formula	space group	theory	remark	result	measured
rhombohedral Ba6As3N	R-3	r²SCAN+rVV10	-	E_above_hull 90 meV per atom; cohesive energy 3.85 eV/atom; ρ 4.65 g/cm3	-
rhombohedral IrAuS2	R-3m	r2SCAN meta-GGA	-	E_above_hull 0.0 meV per atom; cohesive energy 4.55 eV/atom; ρ 9.79 g/cm3; ΔHf (incl. SOC) -0.431 eV/atom	-
orthorhombic Rb2CrCl5·H2O	Pnma	r²SCAN+U	-	E_above_hull 0.0 meV per atom; ρ 2.81 g/cm3	-
trigonal NpInNaBr6	P-31c	r²SCAN+U	-	E_above_hull 109 meV per atom; ρ 4.29 g/cm3	-
orthorhombic Bi2LuNaCs2	Ibam	r²SCAN+rVV10	-	E_above_hull 0.0 meV per atom; cohesive energy 2.80 eV/atom; ρ 5.84 g/cm3; ΔHf (incl. SOC) -0.728 eV/atom	-
monoclinic Cu3HoPb2Sr2O8	P2_1/c	r2SCAN meta-GGA	4f levels left out	E_above_hull 7 meV per atom; ρ 7.81 g/cm3; M_tot (excl. 4f) 0.00 μB per formula unit; ΔHf (incl. SOC) -1.916 eV/atom	-
Sr6N3Br2F	P-3m1	r2SCAN meta-GGA	-	E_above_hull 6 meV per atom; cohesive energy 4.09 eV/atom; ρ 4.58 g/cm3	-
TlNdSiS4	P21/m	r²SCAN+rVV10	4f levels left out	E_above_hull 0.0 meV per atom; ρ 4.84 g/cm3; ΔHf (incl. SOC) -1.349 eV/atom	-
monoclinic AgAcCaTe3	P2_1/m	r²SCAN+rVV10	-	E_above_hull 21 meV per atom; cohesive energy 4.25 eV/atom; ρ 6.45 g/cm3; ΔHf (incl. SOC) -1.455 eV/atom	-
KHg2SeBr8	P-1	r²SCAN+rVV10	-	E_above_hull 85 meV per atom; cohesive energy 2.00 eV/atom; ρ 4.83 g/cm3; ΔHf (incl. SOC) -0.581 eV/atom	-
cubic TiFeBa2O6	Fm-3m	r²SCAN+U	-	E_above_hull 53 meV per atom; ρ 6.21 g/cm3	-
triclinic CuMn2P3O12	P-1	r²SCAN+U	-	E_above_hull 50 meV per atom; ρ 3.66 g/cm3	-
orthorhombic Bi2TlRb2Cs	Ibam	r²SCAN+rVV10	-	E_above_hull 47 meV per atom; cohesive energy 2.04 eV/atom; ρ 5.37 g/cm3; ΔHf (incl. SOC) -0.421 eV/atom	-
monoclinic Hf2Cs3P5S18	Cc	r²SCAN+rVV10	-	E_above_hull 0.0 meV per atom; cohesive energy 4.11 eV/atom; ρ 3.16 g/cm3; ΔHf (incl. SOC) -0.940 eV/atom	-
tetragonal NiSr2TeO6	I4/m	r²SCAN+U	-	E_above_hull 0.0 meV per atom; ρ 6.12 g/cm3; ΔHf (incl. SOC) -2.220 eV/atom	NiSr2TeO6 (monoclinic distorted perovskite, C2/m): density 6.15 g/cm³ (X-ray density, X-ray diffraction)
TlSiF5	Imm2	r2SCAN meta-GGA	-	E_above_hull 38 meV per atom; cohesive energy 4.61 eV/atom; ρ 4.21 g/cm3; ΔHf (incl. SOC) -2.985 eV/atom	-